compound	space group	method	remark	energy of formation [eV per atom]	experiment
ε-TiH2	I4/mmm	DFT (LDA)	doubtful: it includes the strain energy of another functional's geometry	-0.79	formation enthalpy -144.3 kJ/mol (298.15 K)
Cs4BrF2	R-3m, rhombohedral	r²SCAN+rVV10	-	-2.18	-
cubic Lu2O3	-	DFT-r2SCAN	-	-3.86	formation enthalpy -452.8 kcal/mol (298 K, combustion calorimetry)
Al3PSb2	I4/mmm, tetragonal	PET-OMAD-S (machine-learned potential)	-	-0.04	-
Cs4BaI6	C2/m, monoclinic	r²SCAN+rVV10	-	-1.81	-
Cs2Pt	P-3m1	DFT-r2SCAN	-	-0.01	-
Ra2GdWO6	P63/mmc, hexagonal	r²SCAN+U	-	-3.00	-
CsK2CoO4	I-42m	r²SCAN+U	-	-1.31	-
RbLiSiP2	P21/c, monoclinic	r²SCAN+rVV10	-	-0.62	-
LiZnAlO3	C2/m, monoclinic	DFT-HSE06	-	-2.33	-
ZrNb3	Fm-3m, cubic	DFT-r2SCAN	-	0.09	-
Na4Sn3S8	P-4, tetragonal	DFT-r2SCAN	-	-0.86	-
Ti2Pb2C	P63/mmc	DFT-r2SCAN	-	-0.44	-
La3SmAl2	Fmm2, orthorhombic	DFT-r2SCAN	-	-0.24	-
CsClO4·H2O	C2, monoclinic	r²SCAN+rVV10	-	-0.86	-
La5Ge3	P63/mcm, hexagonal	DFT-r2SCAN	-	-0.81	-
Lu3Mg3RhPd2	P-62m, hexagonal	DFT-PBE	-	-0.65	-
AgI	F-43m, cubic	r²SCAN+rVV10	-	-0.25	formation enthalpy -14.91 kcal/mol (zinc blende (γ))
Na2LiAuTe2	C2/c, monoclinic	r²SCAN+rVV10	-	-0.84	-
HgTi4TaF4	Cm, monoclinic	r²SCAN+rVV10	-	-1.95	-
ordered PBr3.5Cl5.5	P1, triclinic	r²SCAN+D4	-	-0.48	-
Sc5As3P	P4/nmm, tetragonal	DFT-r2SCAN	-	-1.45	-
LiV2Cl5	C2221, orthorhombic	r²SCAN+U	-	-1.66	-
Ca2Rh3Be	P63/mmc, hexagonal	DFT-r2SCAN	-	-0.41	-